DFT results

crystal & space group & case & functional & conduction band minimum below the vacuum level [eV] \\
\hline
(100)-oriented Au3F8 surface & P21/c & top layer F, then F, F and Au, from the bulk band edges & DFT-HSE06 & 6.5 \\